crystal	functional	magnetic moment per formula unit [μB]
orthorhombic KCdF3	r2SCAN	0.00